Q: What does GGA-PBEsol give for Br2FHRb4 [P2/m]?
A: The lowest optical-branch frequency at the BZ center (negative for an imaginary mode) is 38.14 1/cm, the mean high-frequency relative permittivity is 2.626 and the orientationally averaged refractive index in the long-wavelength limit is 1.620.

Task: estimate the r²SCAN result for Al2AsBi [C222].
Answer: lowest optical-branch frequency at the BZ center (negative for an imaginary mode) 54.94 1/cm, mean κ_lat (T = 300 K) 16.93 W/m-K and isotopically pure lattice thermal conductivity κ_pure at room temperature, averaged over x, y and z 16.93 W/m-K

Task: estimate the HSE12s result for HfNbV4 [F-43m].
Answer: lowest optical-branch frequency at the BZ center (negative for an imaginary mode) 134.7 1/cm

Task: estimate the GGA-PBEsol result for SnGeSi [P-3m1].
Answer: lowest optical-branch frequency at the BZ center (negative for an imaginary mode) 39.54 1/cm

Q: What does AM05 give for CdZrN2 [R-3m]?
A: The lowest optical-branch frequency at the BZ center (negative for an imaginary mode) is 71.44 1/cm.

Q: What does PET-OMat-S (machine-learned potential) give for Ir7Ti [Fm-3m] (under biaxial strain of -1% in the (001) plane)?
A: The lowest optical-branch frequency at the BZ center (negative for an imaginary mode) is 95.44 1/cm.

Task: estimate the r²SCAN result for AlCl5Cs2 [I4mm].
Answer: lowest optical-branch frequency at the BZ center (negative for an imaginary mode) 39.40 1/cm, mean high-frequency relative permittivity 2.390, orientationally averaged refractive index in the long-wavelength limit 1.546 and birefringence n_∥ − n_⊥ relative to the optic axis -0.023

Task: estimate the rVV10 result for SnMgSeTe [P63mc].
Answer: lowest optical-branch frequency at the BZ center (negative for an imaginary mode) 15.98 1/cm